Crystal & Symmetry & Method & Result \\
\hline
SnNaS2 & R-3m, No. 166 & DFT-HSE06 & unit cell volume (hexagonal axes) 263.5 Å³; number of atoms in the cell 12; volume per atom 21.96 Å³ \\
PbBaCl4 & P4/mmm, No. 123 & DFT-HSE06 & volume of the conventional unit cell (6 atoms) 184.8 Å³ \\
MnPt7Ge2Bi2 & I4/mmm, No. 139 & DFT-r2SCAN & cell volume (24 atoms) 468.2 Å³; volume per atom 19.51 Å³ \\
ordered Zr0.5Ti0.5O2 & P2/c, No. 13 & DFT-PBEsol & unit cell volume (12 atoms) 125.5 Å³ \\
Ga2In5P3Sb4 & R3m, No. 160 & PET-MAD-S 1.6 (machine-learned potential) & cell volume (hexagonal axes, 42 atoms) 1232 Å³ \\
BiRuZr6Se & P-6, No. 174 & DFT-r2SCAN & volume of the conventional unit cell (9 atoms) 190.8 Å³ \\
Li2CdSnS4 & I-42m & DFT-r2SCAN & unit cell volume 363.0 Å³; number of formula units Z 2 \\
pseudocubic Si3P4 & P-43m, No. 215 & DFT (LDA) & unit cell volume 124.6 Å³; number of atoms in the cell 7 \\
PtNiS2 & I4_122, No. 98 & DFT-r2SCAN & volume of the conventional unit cell 275.0 Å³; number of formula units Z 4 \\
double perovskite InAgCs2F6 & Fm-3m, No. 225 & DFT-r2SCAN & conventional cell volume (40 atoms) 735.1 Å³; volume per atom 18.38 Å³ \\
ScAlN2 & P4/nmm & DFT-r2SCAN & cell volume V 79.80 Å³; number of formula units Z 2; volume per atom 9.974 Å³ \\
WHfCN & P4/mmm, No. 123 & DFT-PBE & unit cell volume (Z = 1) 44.64 Å³; volume per atom 11.16 Å³ \\
TaTi3Cu3 & P6mm & DFT-PBEsol & unit cell volume 100.5 Å³; number of formula units Z 1 \\
BaSr3Ni2H8 & Amm2 & PET-OMat-S (machine-learned potential) & unit cell volume 429.7 Å³; number of formula units Z 2 \\
GaAlAs2 & Pmm2 & r2SCAN+D4 & unit cell volume 270.8 Å³; number of atoms in the cell 12; volume per atom 22.57 Å³ \\
Ho3Co3GaGe8 & Pm-3m & DFT-PBE & volume of the unit cell (15 atoms) 254.7 Å³; volume per atom 16.98 Å³ \\
CaH2 & P4/nmm & DFT-HSE06 & volume of the conventional unit cell (6 atoms) 73.11 Å³ \\
AgLi2N & P4/mmm & DFT-PBEsol & unit cell volume (Z = 1) 62.44 Å³ \\
Y2Ca3Si3O12 & Ia-3d, No. 230 & DFT-r2SCAN & unit cell volume (160 atoms) 1974 Å³ \\
ordered In0.25Ga0.5Al0.25As & C2/m, No. 12 & MACE-MPA-0 (machine-learned potential) & unit-cell volume (16 atoms) 326.4 Å³; volume per atom 20.40 Å³ \\
Tc3SnCu3CaO12 & R-3, No. 148 & r2SCAN+U & volume of the unit cell (hexagonal axes, 60 atoms) 644.4 Å³; volume per atom 10.74 Å³ \\
ZnAg2La4Mg & R-3m, No. 166 & optB86b-vdW & conventional cell volume (hexagonal axes) 660.5 Å³; number of formula units Z 3 \\
InRh2VNb & I4mm, No. 107 & HISS & volume of the conventional unit cell (10 atoms) 155.3 Å³; volume per atom 15.53 Å³ \\
BeAg2SnS4 & I-42m & DFT-HSE06 & volume of the conventional unit cell (16 atoms) 339.6 Å³ \\
rocksalt rubidium bromide & - & revTPSS & unit-cell volume 342.9 Å³; number of formula units Z 4 \\
SrLa2Sb5Se4S8 & P1 & DFT-r2SCAN & unit cell volume 532.2 Å³; number of formula units Z 1 \\
InCd & P6_3/mmc, No. 194 & r2SCAN+rVV10 & conventional cell volume (4 atoms) 102.5 Å³; volume per atom 25.62 Å³ \\
C2H10Cl2N2Pt & P4/mnc, No. 128 & r2SCAN+rVV10 & unit cell volume (68 atoms) 664.4 Å³ \\
In3GaSb4 & I-42m & PET-OMat-S (machine-learned potential) & conventional cell volume 1114 Å³; number of formula units Z 4 \\
B2 MgLi & - & DFT-r2SCAN & unit cell volume 40.40 Å³; number of formula units Z 1 \\
InNi6As & P4/mmm, No. 123 & DFT-PBEsol & unit cell volume 94.00 Å³; number of atoms in the cell 8 \\
TaZr2Se6 & P-3m1 & HSE06+D3(BJ) & unit cell volume 201.7 Å³; number of formula units Z 1 \\